At the r2SCAN level, a randomly mixed alloy of HfxCr1−xO2 (x = 0.875) in No. 14 shows a ρ of 9.51 g/cm3.